We ran DFT (r2SCAN) on Ni6MnGe [P4/mmm, No. 123] and found that its smallest principal plasma frequency is 4.61 eV, its largest principal value of the plasma frequency tensor is 4.62 eV, its plasma energy along the a direction is 4.61 eV, its Drude plasma frequency for E ∥ b is 4.61 eV, its plasma frequency ω_p along c is 4.62 eV and its rms electron velocity at the Fermi level is 4.08 10⁵ m/s.